Calculated properties

At the r²SCAN level, Rb2SnI4Cl2 (space group I4/mmm) shows a crystal density of 4.03 g/cc, an E_hull (compound itself excluded from the hull) of 18 meV per atom and a cohesive energy E_c of 2.62 eV atom⁻¹. According to r2SCAN+rVV10, K2TlSbO3 (space group R3) has a crystal density of 5.00 g/cc, an E_hull (compound itself excluded from the hull) of 28 meV per atom and a cohesive energy E_c of 3.71 eV atom⁻¹. According to r²SCAN, PtPb2 (space group Fm-3m) has a crystal density of 13.13 g/cc, an E_hull (compound itself excluded from the hull) of 8 meV per atom, a cohesive energy E_c of 4.00 eV atom⁻¹ and a density of states at the Fermi energy of 0.45 per eV per atom. According to r²SCAN, monoclinic AlSi₂P₅ (space group No. 8) has a crystal density of 2.92 g/cc, an E_hull (compound itself excluded from the hull) of 41 meV per atom, a cohesive energy E_c of 4.00 eV atom⁻¹ and a density of states at the Fermi energy of 0.04 per eV per atom. According to r2SCAN+D4, triclinic PHClF (space group No. 2) has a crystal density of 1.87 g/cc and an E_hull (compound itself excluded from the hull) of 151 meV per atom. At the r2SCAN+rVV10 level, monoclinic RuPo₂ (space group No. 12) shows a crystal density of 10.94 g/cc, an E_hull (compound itself excluded from the hull) of 91 meV per atom, a cohesive energy E_c of 3.83 eV atom⁻¹ and a density of states at the Fermi energy of 0.72 per eV per atom. According to r2SCAN+rVV10, LuZnScTe4 (space group C2/m) has a crystal density of 6.20 g/cc, an E_hull (compound itself excluded from the hull) of 68 meV per atom and a cohesive energy E_c of 4.08 eV atom⁻¹. According to r²SCAN, ScCoH6 (space group R-3m) has a crystal density of 3.55 g/cc, an E_hull (compound itself excluded from the hull) of 54 meV per atom and a cohesive energy E_c of 3.09 eV atom⁻¹. According to r²SCAN, tetragonal Re₈In₂P (space group No. 123) has a crystal density of 16.60 g/cc, an E_hull (compound itself excluded from the hull) of 641 meV per atom, a cohesive energy E_c of 5.67 eV atom⁻¹ and a density of states at the Fermi energy of 0.81 per eV per atom. According to r2SCAN+rVV10, Mn5AlTe8 (space group P3m1) has a crystal density of 6.09 g/cc, an E_hull (compound itself excluded from the hull) of 51 meV per atom, a cohesive energy E_c of 3.39 eV atom⁻¹ and a density of states at the Fermi energy of 0.05 per eV per atom. According to GGA-PBEsol, trigonal In₃N₂As (space group No. 156) has a crystal density of 6.513 g/cc, a mean nearest-neighbor separation of 2.231 Å, a unit-cell edge length a of 3.711 Å, a c-axis length of 9.566 Å and a ⟨d⟩ from the N site to its 4 NNs of 2.210 Å. According to r2SCAN+rVV10, rhombohedral NaSnBiAs₂ (space group No. 160) has a crystal density of 6.14 g/cc, an E_hull (compound itself excluded from the hull) of -8 meV per atom, a cohesive energy E_c of 2.93 eV atom⁻¹ and a density of states at the Fermi energy of 0.04 per eV per atom. At the r2SCAN+rVV10 level, cubic In₃Te (space group No. 221) shows a crystal density of 6.81 g/cc, an E_hull (compound itself excluded from the hull) of 152 meV per atom, a cohesive energy E_c of 2.68 eV atom⁻¹ and a density of states at the Fermi energy of 0.48 per eV per atom. At the r2SCAN+rVV10 level, HfNb2Cd (space group Cmm2) shows a crystal density of 10.27 g/cc, a cohesive energy E_c of 5.34 eV atom⁻¹ and a density of states at the Fermi energy of 0.989 per eV per atom. According to r2SCAN+rVV10, tetragonal Cr₂TcO₆ (space group No. 136) has a crystal density of 5.51 g/cc, an E_hull (compound itself excluded from the hull) of -33 meV per atom, a cohesive energy E_c of 5.57 eV atom⁻¹ and a density of states at the Fermi energy of 0.27 per eV per atom. According to r²SCAN, trigonal HfO₂ (space group No. 164) has a crystal density of 8.00 g/cc and a cohesive energy E_c of 7.52 eV atom⁻¹. Experimentally, HfO2 (monoclinic, P21/c) has a cohesive energy of 7.81 eV per atom (atomization enthalpy at 298 K, thermochemical cycle). Experimentally, HfO2 (tetragonal, P42/nmc) has a density of 10 g/cm³ (high-temperature form). At the r2SCAN+rVV10 level, tetragonal KNbCl₆ (space group No. 82) shows a crystal density of 2.50 g/cc and a cohesive energy E_c of 3.73 eV atom⁻¹. At the GGA-PBEsol level, rock salt TaC (ε_biax = -1.6% in the (001) plane) shows a crystal density of 15.03 g/cc, a mean nearest-neighbor separation of 2.184 Å, a shortest C–neighbor distance in the first coordination shell of 2.184 Å, a longest C bond length in the first coordination shell of 2.234 Å and a strain perpendicular to the (001) plane of 0.630 %. Measurements on unstrained TaC (rock salt, Fm-3m) find a density of 14800 kg/m³, or 14.8 g/cm³. According to r²SCAN, Ti2NiN (space group Cmcm) has a crystal density of 6.03 g/cc, an E_hull (compound itself excluded from the hull) of 81 meV per atom, a cohesive energy E_c of 5.85 eV atom⁻¹ and a density of states at the Fermi energy of 0.81 per eV per atom. At the r²SCAN level, trigonal HoNiTe₂ (space group No. 164) shows a crystal density of 7.30 g/cc, an E_hull (compound itself excluded from the hull) of 180 meV per atom and a density of states at the Fermi energy of 0.33 per eV per atom. According to r²SCAN, tetragonal Cu₃Te₂ (space group No. 113) has a crystal density of 7.25 g/cc, a cohesive energy E_c of 3.32 eV atom⁻¹ and a density of states at the Fermi energy of 0.755 per eV per atom. At the r²SCAN level, monoclinic LiCu₃Cl₄ (space group No. 5) shows a crystal density of 3.65 g/cc and a cohesive energy E_c of 3.23 eV atom⁻¹. According to r²SCAN, rhombohedral Fe₃Co (space group No. 166) has a crystal density of 8.18 g/cc, an E_hull (compound itself excluded from the hull) of 7 meV per atom, a cohesive energy E_c of 4.81 eV atom⁻¹ and a density of states at the Fermi energy of 0.36 per eV per atom. At the r²SCAN level, tetragonal Y₂GaGe₂ (space group No. 127) shows a crystal density of 6.01 g/cc, a cohesive energy E_c of 4.56 eV atom⁻¹ and a density of states at the Fermi energy of 0.415 per eV per atom.